At the HSE06 level, SrRuRhAs$_{2}$ (I$\bar{4}$m2) shows a lowest optical phonon at the zone centre (negative if imaginary) of 93.16 cm⁻¹.
According to r²SCAN, ordered CdS$_{0.6}$Se$_{0.4}$ (R3m) has a lowest optical phonon at the zone centre (negative if imaginary) of 26.34 cm⁻¹, a mean lattice thermal conductivity at 300 K of 6.308 W/(m K), a lattice thermal conductivity across the c axis at 300 K of 6.810 W/(m K) and a mean lattice thermal conductivity at 300 K with a single isotope of each element of 6.477 W/(m K).
According to HSE06, Rb$_{3}$CuI$_{2}$ (Immm) (using the Rb$_{3}$AuI$_{2}$ cell parameters) has a lowest optical phonon at the zone centre (negative if imaginary) of 36.47 cm⁻¹.
At the MACE-MPA-0+D3(BJ) (machine-learned potential) level, ordered In$_{0.6}$Ga$_{0.4}$P$_{0.4}$Sb$_{0.6}$ (R3m) shows a lowest optical phonon at the zone centre (negative if imaginary) of 22.29 cm⁻¹.
According to r²SCAN, SrRhF$_{6}$ (R$\bar{3}$) has a lowest optical phonon at the zone centre (negative if imaginary) of 97.46 cm⁻¹.
According to r²SCAN, RbTaO3 (Pm-3m) (on the lattice of KTaO3) (remark: doubtful: two programs disagree under PBEsol) has a lowest optical phonon at the zone centre (negative if imaginary) of 14.75 cm⁻¹.
According to SevenNet-0 (machine-learned potential), Sr$_{2}$LaTaO$_{6}$ (R$\bar{3}$) (using the Ca$_{2}$LaTaO$_{6}$ cell parameters) has a lowest optical phonon at the zone centre (negative if imaginary) of 17.72 cm⁻¹.
According to PET-OMAD-S (machine-learned potential), W$_{5}$Mo$_{4}$ (I4/mmm) (-3% (100) biaxial strain) has a lowest optical phonon at the zone centre (negative if imaginary) of 120.1 cm⁻¹.
According to PBEsol, CaTi$_{2}$Ir$_{2}$ (I4/mmm) has a lowest optical phonon at the zone centre (negative if imaginary) of 109.5 cm⁻¹, a resistivity from phonons at 300 K (in the basal plane) of 37.60 μΩ cm, a resistivity from phonons at 300 K (along c) of 30.71 μΩ cm, an electron-phonon coupling constant λ of 0.320 and an electrons' mean free path at 300 K of 5.213 nm.
At the PBEsol level, AlTlBi$_{2}$ (I$\bar{4}$2d) shows a lowest optical phonon at the zone centre (negative if imaginary) of 13.01 cm⁻¹.
At the HSE06 level, RbCl$_{2}$F (P4/mmm) (+1% strain applied along the [100] axis) shows a lowest optical phonon at the zone centre (negative if imaginary) of 57.73 cm⁻¹.
According to PBEsol, YZn$_{2}$Al (R$\bar{3}$m) has a lowest optical phonon at the zone centre (negative if imaginary) of 120.3 cm⁻¹, a resistivity from phonons at 300 K (in the basal plane) of 25.39 μΩ cm, a resistivity from phonons at 300 K (along c) of 27.66 μΩ cm, an electron-phonon coupling constant λ of 0.559 and an electrons' mean free path at 300 K of 4.865 nm.
At the PBEsol+D3 level, SrMg2Bi2 (I4/mmm) (+2% biaxial strain in the (001) plane) shows a lowest optical phonon at the zone centre (negative if imaginary) of 54.75 cm⁻¹.
According to MACE-MPA-0 (machine-learned potential), Co$_{2}$CuPtPd$_{2}$Si$_{6}$ (Pm) has a lowest optical phonon at the zone centre (negative if imaginary) of 53.57 cm⁻¹.
At the r²SCAN level, gallium mononitride (P4$_{2}$/mnm) shows a lowest optical phonon at the zone centre (negative if imaginary) of 81.42 cm⁻¹, a mean lattice thermal conductivity at 300 K of 148.3 W/(m K), a lattice thermal conductivity across the c axis at 300 K of 133.6 W/(m K), a lattice thermal conductivity along the c axis at 300 K of 177.6 W/(m K) and a mean lattice thermal conductivity at 300 K with a single isotope of each element of 159.9 W/(m K). When GaN (P63mc) is measured, the thermal conductivity is 200 W/(m K) (single crystal, 1e+18 carriers per cm³, in the basal plane, 298 K, n-type, laser flash) and the thermal conductivity is 2 W/(cm K) (single crystal, 1e+18 carriers per cm³, along c, 298 K, n-type, laser flash). When GaN (wurtzite, P63mc) is measured, the thermal conductivity is 2.25 W/(cm K), or 225 W/(m K) (300 K).
At the MACE-MPA-0 (machine-learned potential) level, MnPt$_{5}$Sb (P4/mmm) shows a lowest optical phonon at the zone centre (negative if imaginary) of 65.40 cm⁻¹.